Simulation summary

compound	space group	case	method	remark	E_f [eV]
Hf9In2Al	P4/mmm	neutral H interstitial, 24-atom cell, from the pure elements	r²SCAN+SOC	doubtful: it includes the strain energy of another functional's geometry	-0.7
Mo3NbS2Se6	Cm	S_Se (q = 0) center (site 2 of 6), 24-atom cell, chemical potentials of the pure elements	r²SCAN+rVV10	doubtful: it includes the strain energy of another functional's geometry	-0.5
CuHg2InS4	Pmn2_1	V_Cu (q = 0) center, copper-rich environment	r2SCAN	-	1.1
Co3Ga2Al	P4/mmm	neutral Co-on-Al antisite, 24-atom cell, from the pure elements	HSE06	doubtful: it includes the strain energy of another functional's geometry	-0.8
Cu2InO4Sc	R-3m	Cu_Sc (q = 0) center, 32-atom cell, chemical potentials of the pure elements	PBEsol	-	8.2
AuCs2O4Pd	Amm2	Cs_i (q = 0) center, 32-atom cell, chemical potentials of the pure elements	rev-vdW-DF2	doubtful: it includes the strain energy of another functional's geometry	-1.8
Au3CaCuLu3Si4	P6_3/mmc	V_Cu (q = 0) center, copper-rich environment	r2SCAN	-	1.7
AgF2O6S2	P2_1/c	V_O (q = 0) center, in the oxygen-rich limit, 4e position at fractional coordinates 0.15, 0.12, 0.91	r2SCAN	-	1.9
C4Hf3V	Pm-3m	Vac_V (q = 0) center, 32-atom cell, chemical potentials of the pure elements	BEEF-vdW	doubtful: it includes the strain energy of another functional's geometry	5.1
AgAuZr2	P4/mmm	C_i (q = 0) center, 32-atom cell, chemical potentials of the pure elements	HSE06	doubtful: it includes the strain energy of another functional's geometry	-0.7
Hf3SnSe8	P2/m	neutral Sn-on-Se antisite (site 2 of 3), 24-atom cell, from the pure elements	r²SCAN+rVV10	doubtful: it includes the strain energy of another functional's geometry	2.0
EuAg4In8	C2/m	neutral In vacancy (site 2 of 4), 26-atom cell, from the pure elements	PET-OMat-S (machine-learned potential)	-	0.4